{"compound": "platinum", "method": "SOGGA", "volume of the unit cell (4 atoms) [Å³]": 59.35}